Computed values

Compound  Symmetry  Method  Remark  Result
tetragonal Fe4PtPd2Ni3  #99  PBEsol  -  unit-cell volume 122.0 Å³; number of atoms in the cell 10
tetragonal Ti3In  #139  r2SCAN  -  unit-cell volume (Z = 2) 146.0 Å³
monoclinic TlAgRhMo2O3(PO4)3  #11  r2SCAN+U  -  unit-cell volume (Z = 2) 612.3 Å³; volume per atom 13.31 Å³
monoclinic PdGa2F8  #12  rev-vdW-DF2  doubtful  unit-cell volume (Z = 2) 267.6 Å³
orthorhombic WMoN2  #51  PET-MAD-S 1.6 (machine-learned potential)  doubtful: the cells may differ in a second way, such as a distortion that only some of them made, so their differences needn't come from the stated change  unit-cell volume 79.95 Å³; number of formula units Z 2
rhombohedral MnTcO3  #161  r2SCAN+U+rVV10  -  unit-cell volume (hexagonal axes) 328.8 Å³; number of atoms in the cell 30
BaHgO2  P63/mmc  rVV10  -  unit-cell volume (Z = 2) 193.6 Å³
tetragonal NbP  #109  PBEsol  -  unit-cell volume 124.4 Å³; number of formula units Z 4; volume per atom 15.54 Å³
tetragonal VHfCN  #119  HSE06  -  unit-cell volume 168.4 Å³; number of formula units Z 4
triclinic K2Au2SnS4  #2  r2SCAN  -  unit-cell volume 496.3 Å³; number of atoms in the cell 18; volume per atom 27.57 Å³
tetragonal GaBAs2  #115  PBE  -  unit-cell volume (Z = 1) 73.92 Å³
tetragonal V2PdGa  #123  PBEsol  -  unit-cell volume (Z = 1) 54.10 Å³; volume per atom 13.52 Å³
cubic Co2FeMg  #225  SevenNet-0 (machine-learned potential)  -  unit-cell volume 198.9 Å³; number of atoms in the cell 16
cubic Fr2TeCl6  #225  PBEsol  -  unit-cell volume (Z = 4) 1173 Å³; volume per atom 32.59 Å³
tetragonal Zn5Se4Te  #119  r2SCAN  -  unit-cell volume 476.7 Å³; number of formula units Z 2
tetragonal CrCo4Ga3  #123  r2SCAN  -  unit-cell volume 92.80 Å³; number of formula units Z 1
SnCd2ZnO4  P3m1  MACE-MPA-0 (machine-learned potential)  -  unit-cell volume 129.5 Å³; number of formula units Z 1
B2 TiZn  Pm-3m  PBE  -  unit-cell volume 31.12 Å³; number of atoms in the cell 2
MoSeTe  Pmn21  PBE+D3(BJ)  -  unit-cell volume 262.9 Å³; number of formula units Z 4
cubic Pr7HfNi8Bi8  #216  HSE06  -  unit-cell volume (Z = 4) 2273 Å³
TiMn2  I4/mmm  SCAN  -  unit-cell volume 72.14 Å³; number of atoms in the cell 6
monoclinic HfSnS4  #12  HSE06+D3(BJ)  -  unit-cell volume 260.6 Å³; number of formula units Z 2; volume per atom 21.72 Å³
NiPd4SnSi  P4/mmm  r2SCAN  -  unit-cell volume (7 atoms) 105.4 Å³
rhombohedral Cu3In2Sn3  #166  HSE06  doubtful: it relaxed to a cell whose proportions differ from the given one's by over 8%  unit-cell volume (hexagonal axes) 501.1 Å³; number of atoms in the cell 24; volume per atom 20.88 Å³
tetragonal SrZnSi2N4  #82  PBEsol  -  unit-cell volume 187.2 Å³; number of atoms in the cell 16
trigonal NiAl35As36  #164  r2SCAN  -  unit-cell volume 1295 Å³; number of formula units Z 1
monoclinic In6P4SbAs  #6  PBEsol  -  unit-cell volume (12 atoms) 327.3 Å³
tetragonal Tl2HgSiSe4  #121  r2SCAN+rVV10  -  unit-cell volume (Z = 2) 429.6 Å³
AgInTe2  Pmn21  r2SCAN  -  unit-cell volume 274.7 Å³; number of formula units Z 2
monoclinic Cs2SrCd2O4  #12  r2SCAN  -  unit-cell volume 383.6 Å³; number of formula units Z 2
monoclinic ZrWSn2Se8  #12  LDA  -  unit-cell volume 583.7 Å³; number of atoms in the cell 24
tetragonal LaPt6Sb  #123  PBEsol  -  unit-cell volume 138.0 Å³; number of atoms in the cell 8; volume per atom 17.25 Å³